Calculated properties

## KSrMnO4 in P212121
r²SCAN+U results
average spin moment per Mn atom including induced moments: 2 μB